Simulation summary

potassium titanium molybdenum nitride (K2TiMoN4) (space group Pca2_1, No. 29) was studied in HSE06, where its volume of the unit cell (Z = 8) equals 1100 Å³.
Within PET-OMAD-S (machine-learned potential), InGaAl2P3As (space group Ima2, No. 46) is found to have a cell volume V of 707.9 Å³ and a number of formula units Z of 4.
Within r2SCAN+rVV10, Bi2Ge3Te6 (space group R3m, No. 160) is found to have a unit cell volume (hexagonal axes) of 1007 Å³, a number of formula units Z of 3 and a volume per atom of 30.53 Å³.
Within r2SCAN, lithium ruthenium oxide (LiRuO2) (space group C2/m, No. 12) is found to have a unit cell volume (Z = 4) of 147.8 Å³.
the Li-Ba-Hg compound Li5BaHg2 (space group R-3m, No. 166) was studied in r2SCAN, where its unit cell volume (hexagonal axes, 24 atoms) equals 542.6 Å³.
Within r2SCAN+rVV10, ZrSSe (space group P3m1) is found to have a cell volume of 72.79 Å³, a number of formula units Z of 1 and a volume per atom of 24.26 Å³.
ZnMnGeO4 (space group Pnma, No. 62) was studied in r2SCAN+U, where its volume of the conventional unit cell (Z = 4) equals 329.0 Å³.
Cr3VSe2S4 (space group Imm2, No. 44) was studied in r2SCAN, where its unit cell volume (80 atoms) equals 1549 Å³.
zirconium tantalum carbide (Zr3Ta8C7) (space group P-3m1, No. 164) was studied in r2SCAN, where its volume of the unit cell equals 244.1 Å³, its number of atoms in the cell equals 18 and its volume per atom equals 13.56 Å³.
strontium magnesium oxide (SrMgO4) (space group C2, No. 5) was studied in PBEsol, where its cell volume V (Z = 2) equals 145.5 Å³.
Within PBEsol, the Os-In compound OsIn3 (space group P4_2/mnm, No. 136) is found to have a conventional cell volume of 357.3 Å³, a number of formula units Z of 4 and a volume per atom of 22.33 Å³.
Within MS0, Si (space group Ia-3) is found to have a unit-cell volume (16 atoms) of 291.7 Å³.
Cu3TaSe2S2 (space group Cmm2, No. 35) was studied in PET-OMat-S+D3(BJ) (machine-learned potential), where its volume of the conventional unit cell equals 329.1 Å³ and its number of atoms in the cell equals 16.
Janus PtSSe (space group P3m1) was studied in PBE+D3(BJ), where its cell volume V (3 atoms) equals 55.13 Å³.
ordered GeS0.25Se0.75 (space group Pm, No. 6) was studied in rev-vdW-DF2, where its volume of the conventional unit cell (8 atoms) equals 182.6 Å³.
Ge3Se2S4 (space group P-1, No. 2) was studied in PBE+D3(BJ), where its cell volume (9 atoms) equals 182.9 Å³.